Formula & Space group & Theory & Shear modulus μ [GPa] & Young's modulus [GPa] & ν & Density [g cm⁻³] & Bulk modulus (K) [GPa] & A^U \\
\hline
SnPd$_5$Te & P4/mmm & DFT (r2SCAN) & 25.4 & 71.7 & 0.41 & 10.4 & 136 & 4.2 \\
LaSbO$_3$ & R3m & DFT (r2SCAN) & 14.2 & 38.9 & 0.37 & 4.95 & 31.9 & 2.5 \\